PBEsol gives ZnGa3 (P-6m2, no. 187) (lattice fixed to that of ZnAl3) a lowest optical-branch frequency at the BZ center (negative for an imaginary mode) of -30.84 cm-1.
PBEsol gives monoclinic silver carbonate (+0.75% [001]/[010] shear strain) a lowest optical-branch frequency at the BZ center (negative for an imaginary mode) of 17.22 cm-1.
PBEsol gives MgHg2O3 (Pmm2, no. 25) a lowest optical-branch frequency at the BZ center (negative for an imaginary mode) of 18.12 cm-1.
LDA predicts that ordered In0.4Al0.6As0.4Sb0.6 (R3m, no. 160) has a lowest optical-branch frequency at the BZ center (negative for an imaginary mode) of 34.40 cm-1.
PBEsol gives Sn2Pb3Se2Te3 (R3m) (-2.4% uniaxial strain along [1-100]) a lowest optical-branch frequency at the BZ center (negative for an imaginary mode) of 33.87 cm-1.
PET-OMat-S (machine-learned potential) predicts that AgBi3S6 (P-1, no. 2) (-0.8% [010] uniaxial strain) has a lowest optical-branch frequency at the BZ center (negative for an imaginary mode) of 30.88 cm-1.
PBEsol gives Cu2CdTiS4 (I-42m) (-1% uniaxial strain along [100]) a lowest optical-branch frequency at the BZ center (negative for an imaginary mode) of 57.67 cm-1.
rVV10 predicts that bismuthinite (bismuth sulfide) has a lowest optical-branch frequency at the BZ center (negative for an imaginary mode) of 16.67 cm-1.
PET-OMat-S (machine-learned potential) predicts that CaPdGa2Si (Imm2, no. 44) has a lowest optical-branch frequency at the BZ center (negative for an imaginary mode) of 59.80 cm-1.
MACE-MPA-0 (machine-learned potential) predicts that MgBeAsH (P3m1, no. 156) (lattice fixed to that of MgBePH) has a lowest optical-branch frequency at the BZ center (negative for an imaginary mode) of 162.3 cm-1.
PBEsol gives chalcopyrite cadmium silicon arsenide (biaxial ε∥ = +1%, (100) plane) a lowest optical-branch frequency at the BZ center (negative for an imaginary mode) of 45.89 cm-1.
In the lab, Cu2SiS3 (Cmc21) shows a thermal conductivity of 2.3 W/(m K) (high-temperature allotrope, polycrystal, 298 K). PBEsol predicts that Cu2SiS3 (Cmc2_1, no. 36) has a lowest optical-branch frequency at the BZ center (negative for an imaginary mode) of 67.48 cm-1, a lattice thermal conductivity at 300 K, averaged over x, y and z of 7.086 W/(m·K) and an isotropic average of the lattice thermal conductivity tensor at 300 K in the absence of isotopic disorder of 7.135 W/(m·K).
r²SCAN predicts that FrPtF6 (R-3m) (-1% biaxial strain in the (0001) plane) has a lowest optical-branch frequency at the BZ center (negative for an imaginary mode) of 45.87 cm-1.
rigid-ion Morse (force field) predicts that Sr2MnO3 (Immm, no. 71) (remark: doubtful: it relaxed to a cell whose proportions differ from the given one's by over 8%) has a lowest optical-branch frequency at the BZ center (negative for an imaginary mode) of -55.92 cm-1.
PET-OMat-S (machine-learned potential) predicts that MnCo2Ga3 (P4/mmm, no. 123) (biaxial ε∥ = -1.2%, (110) plane) has a lowest optical-branch frequency at the BZ center (negative for an imaginary mode) of 99.82 cm-1.
PBEsol gives KRhTe2 (R-3m, no. 166) a lowest optical-branch frequency at the BZ center (negative for an imaginary mode) of 86.16 cm-1.
SevenNet-0 (machine-learned potential) predicts that ScNi2Ge2 (I4/mmm, no. 139) has a lowest optical-branch frequency at the BZ center (negative for an imaginary mode) of 64.22 cm-1.
MACE-MPA-0 (machine-learned potential) predicts that BaTiAs2O8 (P-3, no. 147) has a lowest optical-branch frequency at the BZ center (negative for an imaginary mode) of 47.55 cm-1.
MACE-MPA-0+D3(BJ) (machine-learned potential) gives YSbOS2 (P4/nmm) a lowest optical-branch frequency at the BZ center (negative for an imaginary mode) of 37.63 cm-1.
optB88-vdW gives Ta3In (P4/mmm, no. 123) a lowest optical-branch frequency at the BZ center (negative for an imaginary mode) of 104.4 cm-1.
r²SCAN predicts that Ba2CaS3 (P-3m1) has a lowest optical-branch frequency at the BZ center (negative for an imaginary mode) of 67.55 cm-1, a lattice thermal conductivity at 300 K, averaged over x, y and z of 3.495 W/(m·K), a basal-plane (⊥ c) lattice thermal conductivity at T = 300 K of 3.577 W/(m·K), a lattice thermal conductivity κL along c at 300 K of 3.330 W/(m·K) and an isotropic average of the lattice thermal conductivity tensor at 300 K in the absence of isotopic disorder of 3.517 W/(m·K).
GAM predicts that ordered In0.75Al0.25As0.5Sb0.5 (P3m1, no. 156) (-1% [0001] uniaxial strain) has a lowest optical-branch frequency at the BZ center (negative for an imaginary mode) of 31.35 cm-1.
Stillinger-Weber (force field) gives ZnHg5Se2Te4 (Cm) (at 2 GPa) a lowest optical-branch frequency at the BZ center (negative for an imaginary mode) of 34.11 cm-1.
PBEsol predicts that FeSi-type RuGe (+1% [111] uniaxial strain) has a lowest optical-branch frequency at the BZ center (negative for an imaginary mode) of 117.3 cm-1.